Computed values

When TiV$_3$N$_4$ (Pm$\bar{3}$m, no. 221) is calculated with DFT (r2SCAN), the d ln μ/d ln V of the magnetic moment μ is 1.09 and the bulk modulus is 280 GPa.
When Sr2AlIrO6 (Fm-3m) is calculated with DFT (r2SCAN), the d ln μ/d ln V of the magnetic moment μ is 0.49 and the bulk modulus is 189 GPa.
When Fe$_2$Si (P$\bar{6}$2m, no. 189) is calculated with DFT (r2SCAN), the d ln μ/d ln V of the magnetic moment μ is 0.55 and the bulk modulus is 190 GPa.
We ran r2SCAN+rVV10 on BaAg$_2$CrSe$_4$ (I222, no. 23) and found that its d ln μ/d ln V of the magnetic moment μ is -0.29 and its bulk modulus is 37.7 GPa.
When La$_2$MnZnC (P4/mmm, no. 123) is calculated with DFT (r2SCAN), the d ln μ/d ln V of the magnetic moment μ is 0.85 and the bulk modulus is 69.7 GPa.
When Ni$_2$Pd$_3$Pt (C2/m, no. 12) is calculated with DFT (r2SCAN), the d ln μ/d ln V of the magnetic moment μ is 0.34 and the bulk modulus is 188 GPa.
We ran r2SCAN+rVV10 on Ag$_2$CrTe$_4$ (Imma, no. 74) and found that its d ln μ/d ln V of the magnetic moment μ is 0.97 and its bulk modulus is 55.0 GPa.
We ran DFT (r2SCAN) on YMnRuSi$_2$ (I$\bar{4}$m2, no. 119) and found that its d ln μ/d ln V of the magnetic moment μ is 0.93 and its bulk modulus is 143 GPa.
When Hf$_2$Co$_6$B (Fm$\bar{3}$m, no. 225) is calculated with DFT (r2SCAN), the d ln μ/d ln V of the magnetic moment μ is 1.28 and the bulk modulus is 222 GPa.
When Sc$_3$ZrSn (P2$_1$/m, no. 11) is calculated with DFT (r2SCAN), the d ln μ/d ln V of the magnetic moment μ is 1.02 and the bulk modulus is 75.6 GPa.
We ran DFT (r2SCAN) on MgMnAs (P4/nmm) and found that its d ln μ/d ln V of the magnetic moment μ is 0.71 and its bulk modulus is 65.4 GPa.
When La$_5$Al$_2$As (I4/mcm, no. 140) is calculated with DFT (r2SCAN), the d ln μ/d ln V of the magnetic moment μ is 4.84 and the bulk modulus is 48.9 GPa.
We ran DFT (r2SCAN) on MnIr$_4$Al$_3$ (Pmmm, no. 47) and found that its d ln μ/d ln V of the magnetic moment μ is 0.49 and its bulk modulus is 240 GPa.
When Sr$_2$ScZrO$_6$ (C2/m, no. 12) is calculated with DFT (r2SCAN), the d ln μ/d ln V of the magnetic moment μ is 0.40 and the bulk modulus is 138 GPa.
When Fe$_3$Ir$_4$ (I4/mmm, no. 139) is calculated with DFT (r2SCAN), the d ln μ/d ln V of the magnetic moment μ is 0.92 and the bulk modulus is 252 GPa.
When Mn$_5$Si$_2$ (P4$_1$2$_1$2, no. 92) is calculated with DFT (r2SCAN), the d ln μ/d ln V of the magnetic moment μ is 1.55 and the bulk modulus is 91.6 GPa.
When GaMnCu2Te4 (I-42m) is calculated with r2SCAN+rVV10, the d ln μ/d ln V of the magnetic moment μ is 0.49 and the bulk modulus is 54.5 GPa.
We ran DFT (r2SCAN) on MnAuSe$_4$ (P2/m, no. 10) and found that its d ln μ/d ln V of the magnetic moment μ is 0.24 and its bulk modulus is 32.6 GPa.
We ran DFT (r2SCAN) on Co$_3$Si (Cmcm, no. 63) and found that its d ln μ/d ln V of the magnetic moment μ is 1.54 and its bulk modulus is 226 GPa.
When FeTi$_3$S$_6$ (P$\bar{3}$1c, no. 163) is calculated with DFT (r2SCAN), the d ln μ/d ln V of the magnetic moment μ is 0.25 and the bulk modulus is 71.2 GPa.
We ran DFT (r2SCAN) on Sc7NCl12 (R-3) and found that its d ln μ/d ln V of the magnetic moment μ is 2.55 and its bulk modulus is 33.5 GPa.
When MgZr$_2$Zn$_6$ (P6/mmm, no. 191) is calculated with DFT (r2SCAN), the d ln μ/d ln V of the magnetic moment μ is 1.09 and the bulk modulus is 95.4 GPa.
When CrPt6Cu (Fm-3m) is calculated with DFT (r2SCAN), the d ln μ/d ln V of the magnetic moment μ is 0.73 and the bulk modulus is 238 GPa.
We ran DFT (r2SCAN) on Ni6Rh2Zn (C2/m) and found that its d ln μ/d ln V of the magnetic moment μ is 0.81 and its bulk modulus is 212 GPa.
We ran DFT (r2SCAN) on Y3Fe2Al4 (P-1) and found that its d ln μ/d ln V of the magnetic moment μ is 0.74 and its bulk modulus is 82.0 GPa.
We ran r2SCAN+rVV10 on spinel Yb$_2$CdSe$_4$ and found that its d ln μ/d ln V of the magnetic moment μ is -0.25 and its bulk modulus is 57.6 GPa.
When Ni$_6$InSi (P4/mmm, no. 123) is calculated with DFT (r2SCAN), the d ln μ/d ln V of the magnetic moment μ is 1.59 and the bulk modulus is 198 GPa.
When Mn$_6$Sn$_2$CN (P4/mmm, no. 123) is calculated with DFT (r2SCAN), the d ln μ/d ln V of the magnetic moment μ is 0.77 and the bulk modulus is 98.5 GPa.
We ran DFT (r2SCAN) on V$_5$Mn$_4$Fe (P4/mmm, no. 123) and found that its d ln μ/d ln V of the magnetic moment μ is 1.73 and its bulk modulus is 96.2 GPa.
We ran DFT (r2SCAN) on Zr$_6$Zn$_6$N (Fd$\bar{3}$m, no. 227) and found that its d ln μ/d ln V of the magnetic moment μ is 5.28 and its bulk modulus is 122 GPa.
When Fe$_3$Al$_9$Si (P6$_3$/mmc, no. 194) is calculated with DFT (r2SCAN), the d ln μ/d ln V of the magnetic moment μ is 3.92 and the bulk modulus is 121 GPa.
When MnFe$_2$CuN (P4/mmm, no. 123) is calculated with DFT (r2SCAN), the d ln μ/d ln V of the magnetic moment μ is 0.47 and the bulk modulus is 180 GPa.